Task: estimate the r2SCAN+D3(BJ) result for CdI2-type hafnium disulfide.
Answer: volume of the conventional unit cell (Z = 1) 66.54 Å³ and volume per atom 22.18 Å³

Q: What does HISS give for FePt$_2$In (space group P4/mmm, No. 123) (remark: not the ground state)?
A: The volume of the conventional unit cell (Z = 1) is 63.86 Å³.

Task: estimate the SevenNet-l3i5 (machine-learned potential) result for Ba$_2$PbSnO$_6$ (space group P4/mmm, No. 123).
Answer: volume of the conventional unit cell (Z = 1) 156.5 Å³

Task: estimate the DFT (PBEsol) result for CuAgSi$_2$N$_2$O$_2$ (space group Pm, No. 6).
Answer: volume of the unit cell (Z = 1) 104.3 Å³